Simulation summary

Sn<sub>3</sub>InPd<sub>4</sub>Ca<sub>2</sub> (space group #115) by r2SCAN -> DOS(E<sub>F</sub>) 0.50 per eV per atom
Tl<sub>3</sub>AsO<sub>4</sub> (space group #173) by r2SCAN (remark: signs depend on the cell's orientation) -> electronic contribution to the Pockels coefficient r<sub>33</sub> 2.08 pm/V, electronic contribution to the Pockels coefficient r<sub>51</sub> -0.45 pm/V, electronic contribution to the Pockels coefficient r<sub>41</sub> 0.00 pm/V, electronic contribution to the Pockels coefficient r<sub>13</sub> -0.47 pm/V
Al<sub>2</sub>AuMg<sub>6</sub> (space group #189) by r2SCAN -> resistivity–mean free path product along the worst axis 15.8 ×10⁻¹⁶ Ω m²
CuCo<sub>5</sub>Ti<sub>4</sub> (space group #123) by r2SCAN -> bulk modulus B 164 GPa
Ga<sub>4</sub>AlMn<sub>3</sub>Co<sub>8</sub> (space group #221) by HSEsol -> theoretical bandgap 0.00 eV
Al<sub>3</sub>MnTa<sub>2</sub> (space group #194) by r2SCAN+SOC -> MAE/V -10.9 MJ/m³, MCA energy -6.2 meV per magnetic atom
perovskite MgKF<sub>3</sub>, point defect Vac<sub>F</sub> by r2SCAN with HSE06 band edges -> emission linewidth at 300 K for hole capture by the 0 charge state 0.81 eV
CsPb(HF2)3 (space group R-3) by r2SCAN -> energy above the convex hull 56 meV atom⁻¹, energy of cohesion 3.59 eV per atom, D<sub>calc</sub> 4.45 g/cm³, formation energy with SOC -2.124 eV per atom
Al<sub>4</sub>GaPt (space group #141) by r2SCAN -> unscreened intraband plasma energy 5.66 eV, smallest principal Drude plasma energy ħω_p 5.58 eV, ħω of the lowest plasmon 16.28 eV, total solar absorptance of an opaque surface 43 %, daylight transmittance of a 10 nm film 22 %, bandwidth of hyperbolic dispersion 0.00 eV
Co5Pd (space group C2/m) by r2SCAN -> elastic stiffness constant C<sub>11</sub> 316 GPa, elastic stiffness constant C<sub>12</sub> 177 GPa, elastic stiffness constant C<sub>13</sub> 110 GPa, elastic stiffness constant C<sub>22</sub> 260 GPa, elastic stiffness constant C<sub>23</sub> 170 GPa, elastic stiffness constant C<sub>33</sub> 292 GPa
Zn<sub>20</sub>Fe<sub>2</sub>Zr (space group #227) by r2SCAN -> occupation n_4d per Zr atom 4.1, occupied Zr 4d band center relative to the Fermi level -1.74 eV, occupation n_3d per Fe atom 7.2, occupied Fe 3d band center relative to the Fermi level -1.98 eV, occupation n_3d per Zn atom 10, occupied Zn 3d band center relative to the Fermi level -7.61 eV
In<sub>4</sub>CdAs<sub>4</sub>S (space group #160), point defect Vac<sub>As</sub>, 3a site at (0, 0, 0.95) by r2SCAN+rVV10 with HSE06 band edges (remark: further charges may be stable) -> trap level E<sub>t</sub> − E<sub>v</sub> (1+/0) 0.47 eV, donor ionization energy (1+/0) 0.00 eV